DFT results

| formula | symmetry | functional | result |
|---|---|---|---|
| TiNiSi4 | P4/mmm | r2SCAN+rVV10 | unit-cell volume 86.98 Å³; number of formula units Z 1 |
| ZrV2N | Cmmm | MS-B86bl | cell volume V 107.5 Å³; number of atoms in the cell 8 |